## TaSi2 on Si(001), with segregated In
r2SCAN results
interface energy: 1.62 J/m²

## PdSn3 on top of O-terminated diamond(111)
r2SCAN results
interface energy: -2.22 J/m²

## W5Si3 on top of InGaAs2(001)
r2SCAN results
interface energy: 1.41 J/m²

## GdSi2 on top of Ge(110)
r2SCAN results
interface energy: -0.259 J/m²

## NiGe on top of Si(100)
r2SCAN results
interface energy: 0.811 J/m²

## YPt2 on top of GaN(0001)
r2SCAN results
interface energy: 0.98 J/m²

## WB2 on top of AlN(0001)
r2SCAN results
interface energy: 1.59 J/m²

## Ta on top of InP(110)
r2SCAN results
interface energy: -0.50 J/m²

## Be on top of BAs(110)
r2SCAN results
interface energy: 1.82 J/m²